According to r2SCAN+rVV10, C₃Y₃Zn in No. 51 has an E_surf for the lowest-energy termination of the most easily formed face of 1.10 J/m² and a work function Φ for the most stable facet and termination of 3.41 eV.
At the r2SCAN level, AlCu₂Y₆ in No. 71 shows an average partial charge on yttrium by Bader partitioning of 1.08 e, an average partial charge on copper by Bader partitioning of -2.00 e and an average partial charge on aluminum by Bader partitioning of -2.46 e.
According to r2SCAN, Mo5Fe in Cmmm has a number of electrons in occupied 4d states per Mo atom of 5.2, a Mo 4d-band center vs. E_F (occupied states) of -2.83 eV, a number of electrons in occupied 3d states per Fe atom of 6.5 and a Fe 3d-band center vs. E_F (occupied states) of -3.05 eV.
At the r2SCAN with HSE06 band edges level, an yttrium self-interstitial (Yᵢ) in CaFe2O4-type O₄SrY₂ (growth conditions most conducive to defect formation) (remark: further charges may be stable) shows a formation energy at the VBM for charge state +3 of -6.06 eV, a formation energy at the VBM for charge state +2 of -1.59 eV, a formation energy at the VBM for charge state +1 of 3.08 eV, a formation energy at the VBM for charge state 0 of 7.63 eV, a formation energy at the VBM for charge state -1 of 13.34 eV and a formation energy at the VBM for charge state -2 of 18.40 eV.